{"compound": "C14H18Br2At2N2", "space_group": "P-1", "method": "PET-MAD-S 1.6 (machine-learned potential)", "cell volume [Å³]": 525.0, "number of formula units Z": 1, "volume per atom [Å³]": 13.81}
{"compound": "α-BiFeO3", "method": "r2SCAN meta-GGA", "cell volume (hexagonal axes, 30 atoms) [Å³]": 373.5, "volume per atom [Å³]": 12.45}
{"compound": "PbCaSn2O6", "space_group": "P4/mmm", "method": "SCAN+rVV10", "cell volume (Z = 1) [Å³]": 131.9, "volume per atom [Å³]": 13.19}
{"compound": "Mn2PoTe", "space_group": "P-6m2", "method": "r2SCAN+rVV10", "cell volume [Å³]": 100.7, "number of atoms in the cell": 4}
{"compound": "Pt5Ag3", "space_group": "Amm2", "method": "r2SCAN meta-GGA", "cell volume [Å³]": 253.9, "number of formula units Z": 2, "volume per atom [Å³]": 15.87}
{"compound": "Ba2La2MgW2O12", "space_group": "R-3", "method": "r2SCAN meta-GGA", "cell volume (hexagonal axes, Z = 3) [Å³]": 768.4}
{"compound": "Ag2MgSnS4", "space_group": "P-42m", "method": "r2SCAN meta-GGA", "cell volume [Å³]": 190.9, "number of formula units Z": 1, "volume per atom [Å³]": 23.86}
{"compound": "TaNbAsP", "space_group": "Imm2", "method": "optPBE-vdW", "cell volume (8 atoms) [Å³]": 136.1}
{"compound": "Hg2CdZnTe4", "space_group": "I-4", "method": "r2SCAN meta-GGA", "cell volume [Å³]": 536.5, "number of formula units Z": 2}
{"compound": "Cd2Zn3O5", "space_group": "Pna21", "method": "r2SCAN meta-GGA", "cell volume [Å³]": 536.8, "number of formula units Z": 4}
{"compound": "Na4BaS2Br2", "space_group": "P4/mmm", "method": "PET-MAD-S 1.6 (machine-learned potential)", "cell volume (Z = 1) [Å³]": 283.6}
{"compound": "TaV2 Laves phase", "space_group": "Fd-3m", "method": "DFT (PBEsol)", "cell volume (24 atoms) [Å³]": 350.0}
{"compound": "AgAlSTe", "space_group": "Cc", "method": "r2SCAN meta-GGA", "cell volume (Z = 4) [Å³]": 408.8}
{"compound": "LaFBr2", "space_group": "P63/mmc", "method": "BEEF-vdW", "cell volume [Å³]": 232.8, "number of formula units Z": 2}
{"compound": "elpasolite Cs2NaInF6", "method": "MACE-MPA-0 (machine-learned potential)", "cell volume (40 atoms) [Å³]": 743.5, "volume per atom [Å³]": 18.59}
{"compound": "Eu(OH)2Cl", "space_group": "P21/m", "method": "r2SCAN+rVV10", "cell volume [Å³]": 143.0, "number of atoms in the cell": 12}
{"compound": "In2Ga2P3Sb", "space_group": "Cmm2", "method": "HSE06 hybrid DFT", "cell volume [Å³]": 399.5, "number of formula units Z": 2, "volume per atom [Å³]": 24.97}
{"compound": "Sn4TiS4Se6", "space_group": "P3m1", "method": "HSE06+D3(BJ)", "cell volume (15 atoms) [Å³]": 341.1, "volume per atom [Å³]": 22.74}
{"compound": "TiCo4Ge6", "space_group": "I-42m", "method": "r2SCAN meta-GGA", "cell volume [Å³]": 315.7, "number of formula units Z": 2}
{"compound": "BaCoInO4", "space_group": "P21", "method": "r2SCAN+U", "cell volume (Z = 6) [Å³]": 556.9}
{"compound": "InGaP2", "space_group": "P3m1", "method": "DFT (PBEsol)", "cell volume [Å³]": 90.75, "number of formula units Z": 1}
{"compound": "LaBiO3", "space_group": "R3c", "method": "r2SCANh", "cell volume (hexagonal axes, 30 atoms) [Å³]": 514.5}
{"compound": "Mg2Ti3", "space_group": "P-3m1", "method": "r2SCAN meta-GGA", "cell volume (80 atoms) [Å³]": 1522}
{"compound": "zinc-blende CdS", "space_group": "F-43m", "method": "DFT (PBEsol)", "cell volume (8 atoms) [Å³]": 198.4}
{"compound": "Mg4PtZnGe2", "space_group": "P-6m2", "method": "r2SCAN+SOC", "cell volume [Å³]": 146.6, "number of atoms in the cell": 8, "volume per atom [Å³]": 18.33}
{"compound": "Hf2NbGe2", "space_group": "P4/mbm", "method": "r2SCAN+SOC", "cell volume [Å³]": 179.8, "number of atoms in the cell": 10, "volume per atom [Å³]": 17.98}
{"compound": "Pd5Ge", "space_group": "C2/m", "method": "r2SCAN meta-GGA", "cell volume (Z = 4) [Å³]": 359.3}
{"compound": "Tl2O2(CO3)", "space_group": "Cmcm", "method": "r2SCAN+rVV10", "cell volume (Z = 4) [Å³]": 386.9}
{"compound": "MgSnP2", "space_group": "I-42d", "method": "r2SCAN meta-GGA", "cell volume [Å³]": 400.3, "number of formula units Z": 4}
{"compound": "Zr3GeO8", "space_group": "Pmmm", "method": "r2SCAN meta-GGA", "cell volume (12 atoms) [Å³]": 145.1, "volume per atom [Å³]": 12.09}
{"compound": "SnZnSeTe", "space_group": "Pm", "method": "PET-OMat-S (machine-learned potential)", "cell volume [Å³]": 124.4, "number of formula units Z": 1, "volume per atom [Å³]": 31.10}
{"compound": "Pd5PbAs", "space_group": "P4/mmm", "method": "PET-MAD-S 1.6 (machine-learned potential)", "cell volume [Å³]": 117.3, "number of formula units Z": 1}